First-principles data

compound & space group & case & theory & remark & result \\
\hline
hexagonal LuTa$_7$O$_{19}$ & P$\bar{6}$c2 & - & r2SCAN & - & band center of the strongest IR absorption 269 cm^-1; integrated IR intensity (strongest peak) 6207 km/mol; total infrared absorption intensity 45178 km/mol; maximum polar LO phonon wavenumber 991 cm^-1 \\
Cu7Ag & Cmmm & (010) surface, ending in CuAg over 2 Cu & r2SCAN & - & electron work function 4.31 eV \\
hexagonal GeO$_2$ & - & pair made of a phosphorus-on-germanium substitution and a hafnium-on-germanium substitution & PBE0 & the host may rearrange around Hf_Ge–P_Ge(-1); the host may rearrange around P_Ge(-1) & E$_{bind}$ (positive = bound) for (Hf$_\text{Ge}$–P$_\text{Ge}$)$^{1-}$ from Hf$_\text{Ge}^{0}$ + P$_\text{Ge}^{1-}$ 0.81 eV \\
orthorhombic Ca$_3$YNP$_2$ & Immm & uniaxial ε_[001] = +1.5%, ε$_⊥$ = 0 & r2SCAN & - & calculated direct gap E$_g$,dir 1.185 eV \\
trigonal CaInCrF$_6$ & P312 & using the CaInVF$_6$ cell parameters & HSE06 & - & net magnetization 0.33 Bohr magnetons per atom \\
TiNbIr2 & I4/mmm & - & r2SCAN & the magnetic order is undecided & net magnetization 0.00 Bohr magnetons per atom \\
Mn3FeRu2Ni3Ga3 & Imm2 & - & PBEsol & - & energy relative to the composition-weighted average of MnRuNiGa and MnFeNiGa in their F$\bar{4}$3m forms -4.058 meV/atom; Poisson's ratio (Hill) 0.314; speed of sound (longitudinal, polycrystalline) 5.971 km s⁻¹; S-wave velocity of the polycrystalline material 3.110 km s⁻¹; elastic-constant Debye temperature T$_D$ 451.3 K \\
orthorhombic C$_4$H$_6$ClN$_3$O$_5$ & Pca2$_1$ & - & r2SCAN+rVV10 & - & enthalpy of formation -0.32 eV atom⁻¹ \\
MgCuAl4 & C2/m & on the lattice of MgAgAl4 & HSE06 & without LO-TO splitting & highest optical phonon frequency at Γ 307 cm^-1 \\
Sr2Ag5Zn4 & Fmmm & - & r2SCAN & - & average net Bader charge per Sr atom 1.40 e; average net Bader charge per Ag atom -0.51 e; average net Bader charge per Zn atom -0.06 e \\
cubic V$_6$GeSi & Pm$\bar{3}$ & - & r2SCAN & - & real relative permittivity (n² − k²) at 633 nm 2.7; ε″(633 nm) 32 \\
tetragonal SrMoO$_2$N & P4/mmm & - & r2SCAN & metallic, and in good metals electrons carry most of the heat & ratio of bulk to shear moduli (K/G) 1.75; speed of sound (longitudinal) 7.81 km s⁻¹; transverse elastic wave velocity v$_t$ 4.45 km s⁻¹; v$_m$ 4.94 km s⁻¹; characteristic Debye temperature Θ 635 K; κ$_L$,min 1.7 W/m·K \\
ZrMoS2Te2 & P-6m2 & - & rev-vdW-DF2 & - & atomic volume 23.4 Å³ per atom \\
rhombohedral Zr$_2$MoAl$_3$ & R$\bar{3}$m & - & r2SCAN & - & elastic tensor component C$_{11}$ 239 GPa; elastic tensor component C$_{12}$ 79.5 GPa; elastic tensor component C$_{13}$ 87.5 GPa; elastic tensor component C$_{33}$ 258 GPa; elastic tensor component C$_{44}$ 96.5 GPa; elastic tensor component C$_{14}$ 12.5 GPa \\
P-3m1 Sb2Te(0001) on R-3m Bi3Se4(0001) & - & - & r2SCAN+rVV10 & - & work of separation (WoS) 0.40 J/m^2; shortest nearest-neighbour distance across the interface 3.48 angstrom; contact potential difference (CPD) -0.38 eV \\
amorphous Ga71Si29 oxide & - & - & r2SCAN+rVV10 & a learned potential made the glass & dens. 4.133 g/cc; E 85.343 GPa; average number of nearest neighbors per cation 4.342; average bond length 1.819 angstrom; formation energy E$_f$ -2.273 eV atom⁻¹ \\